Simulation summary

Formula & Symmetry & Theory & Result \\
\hline
trigonal LiNbO3 & - & r2SCAN meta-GGA & volume of the conventional unit cell (hexagonal axes, 30 atoms) 317.4 Å³ \\
AlGa3Se4Te2 & Cm, no. 8 & r2SCAN meta-GGA & conventional cell volume 557.3 Å³; number of formula units Z 2 \\
HfSe2 & Pa-3, no. 205 & DFT-LDA & volume of the conventional unit cell 270.8 Å³; number of atoms in the cell 12 \\
AuNb & P2_1/m, no. 11 & BEEF-vdW & unit cell volume 72.93 Å³; number of atoms in the cell 4 \\
CuAu-ordered AsGa2P & P-4m2, no. 115 & PET-OMAD-S (machine-learned potential) & cell volume V (4 atoms) 85.48 Å³ \\
Ag4Al3Ba2Mg & P-4m2, no. 115 & r2SCAN meta-GGA & cell volume V 243.1 Å³; number of formula units Z 1; volume per atom 24.31 Å³ \\
CuMgSe2 & P4mm, no. 99 & rev-vdW-DF2 & unit cell volume 277.7 Å³; number of formula units Z 3 \\
Hf4MoIr3 & I4/mmm & r2SCAN meta-GGA & volume of the conventional unit cell 278.6 Å³; number of atoms in the cell 16 \\